At the r²SCAN level, SrPb4Se5 in Immm shows a conventional cell volume (20 atoms) of 596.2 Å³.
At the r²SCAN level, InAuSn in F-43m shows a conventional cell volume (12 atoms) of 292.0 Å³.
At the GGA-PBEsol level, HfS2 in Pbca shows a conventional cell volume (Z = 8) of 455.3 Å³ and a volume per atom of 18.97 Å³.
At the r2SCAN+rVV10 level, Hg2Mo4Te3Se5 in Pm shows a conventional cell volume of 327.6 Å³ and a number of formula units Z of 1.
At the HSE06 level, LiGaWMo2O8 in Cm shows a conventional cell volume (Z = 2) of 265.2 Å³ and a volume per atom of 10.20 Å³.
At the rVV10 level, HfZrTiS6 in P312 shows a conventional cell volume of 196.3 Å³ and a number of atoms in the cell of 9.
At the r2SCAN+rVV10 level, CeOs4P12 in Im-3 shows a conventional cell volume (Z = 2) of 526.0 Å³.
At the r2SCAN+SOC level, LuPd5Al4 in P4/mmm shows a conventional cell volume (Z = 1) of 152.2 Å³.
At the LDA level, InAl3As4 in P-43m shows a conventional cell volume of 188.1 Å³ and a number of atoms in the cell of 8.
According to PET-OMat-S (machine-learned potential), CuAu-ordered InGaP2 in P-4m2 has a conventional cell volume of 94.22 Å³, a number of atoms in the cell of 4 and a volume per atom of 23.56 Å³.
At the r²SCAN level, Rb2Ag2ThS4 in C2/m shows a conventional cell volume of 478.8 Å³ and a number of atoms in the cell of 18.
According to r²SCAN, Ti5Mo3 in P4/mmm has a conventional cell volume of 130.2 Å³, a number of atoms in the cell of 8 and a volume per atom of 16.27 Å³.